DFT results

| Compound | Symmetry | Case | Method | Result |
|---|---|---|---|---|
| CsCuK4O2Se | P4/mmm | uniaxially strained by +1.5% along [001], zero transverse strain | PBEsol+D3 | strain energy per atom 1.157 meV/atom; uniaxial stress σ (positive in tension) 0.893 GPa |
| AgAlGeO4 | I-4 | - | PBEsol | hole eff. mass (directional harmonic avg.) 3.094 m₀ |